Simulation summary

LDA gives B11 TiAg in P4/nmm (-0.8% uniaxial strain along [110]) (remark: doubtful) a mean Fermi velocity of 3.332 10⁵ m/s. r2SCAN predicts that NiAs-type TiSe (biaxially strained by +2% in the (11-20) plane) (remark: doubtful) has a mean Fermi velocity of 2.411 10⁵ m/s. MS-B86bl predicts that MoSi2 in P4/mmm (remark: doubtful) has a mean Fermi velocity of 6.323 10⁵ m/s. HSE06 gives Zr2WMo in P4mm (remark: doubtful) a mean Fermi velocity of 4.118 10⁵ m/s. r2SCAN+rVV10+SOC predicts that Cu3Cd in Pm-3m (in the Au3Cd lattice) (remark: doubtful) has a mean Fermi velocity of 10.70 10⁵ m/s. r2SCAN predicts that Si2BGe in C2/m has a mean Fermi velocity of 8.963 10⁵ m/s. LDA predicts that Nb2CrRu in Fm-3m (remark: doubtful) has a mean Fermi velocity of 3.472 10⁵ m/s. HSE06 gives Ti in P6/mmm a mean Fermi velocity of 2.275 10⁵ m/s.